DFT results

With DFT-r2SCAN, we obtain for MnCo2 (space group Cmcm) a magnetisation μ0M of 2.33 T and a Fermi-level spin polarization of -34 %.
Calculations on Sc2AgAl3 (space group No. 69) with DFT-r2SCAN yield a magnetisation μ0M of 0.031 T and a Fermi-level spin polarization of -5 %.
With DFT-r2SCAN, we obtain for Ba2Zn5Sn (space group Cmcm) a magnetisation μ0M of 0.023 T and a Fermi-level spin polarization of 6 %.
Calculations on Ni6PdPt (space group No. 123) with DFT-r2SCAN yield a magnetisation μ0M of 0.67 T and a Fermi-level spin polarization of -77 %.
With DFT-r2SCAN, we obtain for CoRhIr (space group No. 44) a magnetisation μ0M of 0.60 T and a Fermi-level spin polarization of -7 %.
Calculations on Li4YPu3S8 (space group No. 166) with DFT-r2SCAN yield a magnetisation μ0M of 0.51 T.
Calculations on La3CuGe2 (space group No. 62) with DFT-r2SCAN yield a magnetisation μ0M of 0.14 T and a Fermi-level spin polarization of 62 %.
Calculations on CsNaReS4 (space group No. 11) with r2SCAN+rVV10 yield a magnetisation μ0M of 0.060 T and a Fermi-level spin polarization of 98 %.
With DFT-r2SCAN, we obtain for PuRu2Sn (space group No. 225) a magnetisation μ0M of 0.67 T.
Calculations on Rb6MnP4 (space group P63mc) with r2SCAN+rVV10 yield a magnetisation μ0M of 0.031 T and a Fermi-level spin polarization of 100 %.
Calculations on K2MnW3O12 (space group R-3m) with r2SCAN+U yield a magnetisation μ0M of 0.14 T.
Calculations on ScFe10Si2 (space group Immm) with DFT-r2SCAN yield a magnetisation μ0M of 1.69 T and a Fermi-level spin polarization of -17 %.
With DFT-r2SCAN, we obtain for ScZrFe2 (space group No. 123) a magnetisation μ0M of 0.46 T and a Fermi-level spin polarization of -52 %.
Calculations on lead manganite (space group No. 13) with r2SCAN+U+rVV10 yield a magnetisation μ0M of 0.48 T and a Fermi-level spin polarization of 89 %.
Calculations on Ba2CuBr6 (space group No. 14) with r2SCAN+rVV10 yield a magnetisation μ0M of 0.041 T.
Calculations on AmScSb (space group No. 129) with r2SCAN+rVV10 yield a magnetisation μ0M of 1.27 T and a Fermi-level spin polarization of 68 %.
Calculations on Na4CeIn3S8 (space group No. 166) with DFT-r2SCAN yield a magnetisation μ0M of 0.032 T and a Fermi-level spin polarization of 74 %.
Calculations on Fr3TiF6 (space group No. 71) with r2SCAN+U yield a magnetisation μ0M of 0.051 T.
With r2SCAN+rVV10, we obtain for NaScPuBr6 (space group No. 163) a magnetisation μ0M of 0.25 T.
Calculations on Ce2CuS4 (space group No. 11) with DFT-r2SCAN yield a magnetisation μ0M of 0.006 T and a Fermi-level spin polarization of -15 %.
Calculations on Ba2Gd(CO3)2F3 (space group No. 60) with DFT-r2SCAN yield a magnetisation μ0M of 0.41 T.
With DFT-r2SCAN, we obtain for Mn2CuAl (space group No. 99) a magnetisation μ0M of 0.11 T and a Fermi-level spin polarization of -14 %.
Calculations on Ti5Zn2Ga (space group No. 139) with DFT-r2SCAN yield a magnetisation μ0M of 0.21 T and a Fermi-level spin polarization of -5 %.
With r2SCAN+rVV10, we obtain for K2Pa2UTe6 (space group C2/m) a magnetisation μ0M of 0.17 T and a Fermi-level spin polarization of 100 %.